Computed values

Compound & Symmetry & System & Theory & Remark & Result & observed \\
\hline
Pd2SnO6 & Pnnm & temperature: 300 & Boltzmann equation in PET-MAD, on a structure that the potential relaxed and DFT didn't & - & ratio of coherences' conductivity κ_C to total lattice thermal conductivity at 300 K (Boltzmann equation, machine-learned force field) 3.20 %; relative contribution of four-phonon processes to the scattering of heat-carrying modes at 300 K, from the Boltzmann transport equation with a machine-learned potential 10.4 %; Λ_50 at 300 K (phonon BTE, MLIP) 48.8 nm; κ_ph(300 K) along a from Boltzmann transport with a machine-learned force field 13.84 W/m·K; lattice contribution to the thermal conductivity along b at 300 K (Boltzmann transport, ML interatomic potential) 16.00 W/m·K; phonon thermal conductivity along the c axis at 300 K from the BTE with an ML potential 15.17 W/m·K & - \\
Hf2Co3Al & Cmmm & - & PET-OMat-S (machine-learned potential) & - & lowest optical phonon frequency at Γ (imaginary shown as negative) 87.06 cm-1 & - \\
Ge5SeS4 & C2/m & free holes & HSE06 + SOC & - & thermoelectric power at 300 K and a carrier density of 1e+18 cm⁻³ 220 μV K⁻¹; thermoelectric power at 300 K and a carrier density of 1e+19 cm⁻³ 94 μV K⁻¹; thermoelectric power at 300 K and a carrier density of 1e+20 cm⁻³ 35 μV K⁻¹ & - \\
antifluorite lithium telluride & - & - & r2SCAN & - & energy above hull (E_hull) 0.0 meV atom⁻¹; E_coh per atom 3.00 eV atom⁻¹; crystallographic density D_x 3.40 g/cc; heat of formation with spin-orbit effects included -1.188 eV atom⁻¹ & cohesive energy 2.97 eV per atom (heats of formation), density 3.39 g/cm³ (fluorite, X-ray), formation enthalpy -355.64 kJ/mol (298.15 K) \\
bixbyite In2O3 & Ia-3 & C on O's site next to interstitial H & HSE06 & the host may rearrange around C_O–H_i(+5); C_O–H_i(+5) may not be converged & M_tot (q = +5) 0 μB & - \\